First-principles data

At the r2SCAN shifted to the HSE06 gap level, YAcWO6 (yttrium actinium tungsten oxide) [P312] shows a photon energy hν at the 1 per micron onset of direct absorption of 4.96 eV, a calculated blueshift of the absorption onset from the bandgap of 0.27 eV, a photon energy hν at the 10 per micron onset of direct absorption of 5.20 eV, an α_dir(589 nm) of 0.00 per μm and an ideal solar cell efficiency for a 0.5 μm thick absorber with direct absorption only of 0.0 %. According to r2SCAN meta-GGA, antifluorite sodium sulphide has a bulk modulus divided by modulus of rigidity of 1.56, a longitudinal speed of sound of 5.52 km s⁻¹, a speed of sound (transverse waves) of 3.24 km s⁻¹, a vm of 3.59 km s⁻¹, a θD of 376 K and a κL,min of 0.83 W m-1 K-1. At the HSE06 hybrid DFT level, the random-alloy phase of Ca0.492Sr0.508O [Fm-3m] shows a calculated bandgap of 4.99 eV. At the r2SCAN meta-GGA level, BaYAgS2Te [Cmcm] shows a heat of formation of -1.72 eV atom⁻¹.